* V₅Mo (Cmmm): PBEsol+DMFT electronic heat capacity coefficient γ 24.576 mJ/(mol K²)